formula  symmetry  system  theory  result
lanthanum tin germanide (La₄SnGe₃)  Cm  -3% biaxial strain in the (010) plane, other dimensions held  PET-OMat-S (machine-learned potential)  frequency of the lowest Γ-point optical mode (negative values denote imaginary frequencies) 53.43 cm-1
tetragonal yttrium orthoniobate  -  valence-band holes  HSE06 + SOC  Seebeck coefficient (1e+18 cm⁻³ doping, 900 K) 841 uV/K; Seebeck coefficient (1e+19 cm⁻³ doping, 900 K) 643 uV/K; Seebeck coefficient (1e+20 cm⁻³ doping, 900 K) 444 uV/K; Seebeck coefficient (1e+21 cm⁻³ doping, 900 K) 247 uV/K
C4 Ge5 V8(0001) surface  P-6m2  -  r²SCAN  γ_surf 1.22 J/m2
barium strontium bismuth oxide (BaSr₃Bi₂O)  I4mm  -  r²SCAN+rVV10  upper limit of the phonon spectrum 359 cm-1; maximum ω_LO(Γ) 301 cm-1; phonon band centre 119 cm-1; Debye temp. (from avg. phonon frequency) 228 K; largest phonon band gap 19 cm-1; zero-point vibrational energy 22.1 meV per atom
cesium vanadium bromide (Cs₃V₂Br₉)  P6₃/mmc  -  r²SCAN+U+rVV10 shifted to the HSE06 gap  calculated E_onset − E_g 0.28 eV; direct absorption edge (α = 10 μm⁻¹) 3.37 eV; direct contribution to the absorption coefficient at 589 nm 0.00 per μm; ideal solar cell efficiency for a 0.5 μm thick absorber with direct absorption only 9.9 %
sodium strontium bismuth selenide (NaSrBiSe₃)  P2₁/m  -  r²SCAN+rVV10  abs(C_Q) for Sr 8.25 MHz; highest nuclear quadrupole resonance frequency of strontium 1.37 MHz; electric field gradient (EFG) V_zz at bismuth nuclei -11.4 ×10²¹ V/m²; EFG asymmetry (Bi) 0.21; abs(C_Q) for Bi 116 MHz; highest nuclear quadrupole resonance frequency of bismuth 19.3 MHz
Co1 Cs2 O4 Si1  Cmc2₁  -  r²SCAN+U  bulk/shear modulus ratio 2.84; longitudinal wave speed c_L 3.53 km/s; transverse acoustic velocity 1.72 km/s; average sound velocity 1.94 km/s; θ_D 218 K; minimum phonon thermal conductivity 0.55 W m⁻¹ K⁻¹
lanthanum rhodium boride (La₂Rh₆B)  Fm-3m  -  r²SCAN  ħω_p 5.37 eV; Fermi velocity v_F (rms) 4.76 ×10⁵ m/s; ρλ 8.65 ×10⁻¹⁶ Ω m²